Simulation summary

When In$_{2}$ScCa in #123 is calculated with r2SCAN, the shortest Sc–In distance is 3.09 Å and the shortest Ca–In distance is 3.30 Å. We ran r2SCAN on Sr3AgPtO6 in R-3c and found that its shortest Pt–O distance is 2.01 Å, its shortest Ag–O distance is 2.41 Å and its shortest Sr–O distance is 2.55 Å. We ran r2SCAN on RbSbTeO$_{6}$ in #149 and found that its shortest Te–O distance is 1.94 Å, its shortest Sb–O distance is 2.00 Å and its shortest Rb–O distance is 2.91 Å. When AlFeHf$_{2}$ in #123 is calculated with r2SCAN, the shortest Hf–Fe distance is 2.75 Å and the shortest Hf–Al distance is 2.91 Å. We ran r2SCAN+rVV10 on C$_{15}$H$_{17}$F$_{2}$NO$_{2}$ in #4 and found that its shortest H–O distance is 0.98 Å, its shortest C–H distance is 1.08 Å, its nearest-neighbour C–C distance is 1.34 Å, its shortest C–F distance is 1.34 Å, its shortest C–O distance is 1.42 Å and its shortest C–N distance is 1.46 Å. We ran r2SCAN on Ga$_{6}$Ir$_{4}$Sr in #187 and found that its shortest Ir–Ga distance is 2.55 Å and its shortest Sr–Ga distance is 3.16 Å. When ZnPd$_{3}$Y$_{2}$Si$_{4}$ in #115 is calculated with r2SCAN, the shortest Pd–Si distance is 2.40 Å, the shortest Zn–Si distance is 2.49 Å and the shortest Y–Si distance is 3.11 Å. We ran r2SCAN+rVV10 on vanadium(IV) telluride in #166 and found that its shortest V–Te distance is 2.71 Å.